{"compound": "SiTeS", "space_group": "#57", "system": "temperature: 600, bands: hse06, carriers: electrons, doping: 19", "method": "AMSET without the carriers' screening of phonons (r2SCAN's bands fitted to HSE06's, with spin-orbit coupling)", "μ_n at 600 K from AMSET [cm²/(V s)]": 31, "AMSET-calculated n-type mobility at 600 K along the axis with the second-highest mobility [cm²/(V s)]": 29, "polar optical phonon (POP) fraction of intrinsic electron scattering at 600 K [%]": 87, "inverse electron lifetime due to polar phonons in the impurity-free crystal at 600 K [per ps]": 72.8, "AMSET-calculated mobility at 600 K for an electron concentration of 10¹⁹ cm⁻³ [cm²/(V s)]": 19, "σ (AMSET, n_e = 10¹⁹ cm⁻³, T = 600 K) [S/cm]": 30}